First-principles data

Ag2MnS3 (Cc) was studied in r²SCAN, where its theoretical Eg (insulating spin channel) equals 1.77 eV.
Eu2O7SbTi (Ima2) was studied in r²SCAN, where its theoretical Eg (insulating spin channel) equals 3.40 eV.
Within r²SCAN, Eu2O7Pt2 (Fd-3m) is found to have a theoretical Eg (insulating spin channel) of 1.67 eV.
CdO6PtSb (P-31c) was studied in r²SCAN, where its theoretical Eg (insulating spin channel) equals 2.73 eV.
Within r²SCAN, AgCr8Mn3S16 (R3m) is found to have a theoretical Eg (insulating spin channel) of 1.74 eV.
Within r2SCAN+rVV10, MnPu2RbSe4 (Cmcm) is found to have a theoretical Eg (insulating spin channel) of 2.16 eV.
Within r2SCAN+U, La11V4O26 (P-1) is found to have a theoretical Eg (insulating spin channel) of 3.48 eV.